Computed values

We ran r²SCAN on Ag4 Al4 Sr3 (Immm, #71) and found that its volume of the conventional unit cell (Z = 2) is 551.3 Å³.

We ran HSE06 on Ga1 P1 Y2 (C2/m, #12) and found that its volume of the unit cell (8 atoms) is 195.4 Å³.

When Ag1 Au1 Ni8 Sn2 (P3m1, #156) is calculated with PBEsol, the unit cell volume is 155.2 Å³ and the number of atoms in the cell is 12.

We ran PBEsol on Fe2 Mn1 Ni1 (R-3m, #166) (remark: doubtful) and found that its volume of the conventional unit cell (hexagonal axes, Z = 3) is 123.8 Å³.